First-principles data

At the PBEsol level, Au3LiNa2C6 in R32, rhombohedral shows an ε(0) of 7.